DFT results

According to DFT (LDA), W₂MoGeSi₅ in Fmm2, no. 42 has a unit-cell volume of 484.1 Å³ and a number of atoms in the cell of 36. At the DFT (LDA) level, Sc₃AgAl₃Ge₂ in P6̄2m, no. 189 shows a unit-cell volume (Z = 1) of 153.0 Å³ and a volume per atom of 17.00 Å³. According to DFT-r2SCAN, TmMg3TlPb3 in P63/mmc has a cell volume of 417.1 Å³ and a number of atoms in the cell of 16. According to DFT-PBEsol, PtRhNiAl3 in Pmmm has a volume of the conventional unit cell (Z = 2) of 156.8 Å³ and a volume per atom of 13.07 Å³. According to DFT-r2SCAN, ilmenite NiTiO₃ in R3̄, no. 148 has a unit-cell volume (hexagonal axes) of 300.3 Å³ and a number of formula units Z of 6. At the DFT-PBEsol level, Cu₂ZnSiTe₄ in Aem2, no. 39 shows a cell volume of 835.5 Å³ and a number of atoms in the cell of 32. At the MACE-MPA-0 (machine-learned potential) level, Pb2ZrTiO6 in R3m shows a cell volume (hexagonal axes) of 421.7 Å³, a number of atoms in the cell of 30 and a volume per atom of 14.06 Å³. At the DFT-r2SCAN level, Hg₃Se₂Te in Cm, no. 8 shows a unit cell volume of 377.9 Å³ and a number of formula units Z of 2.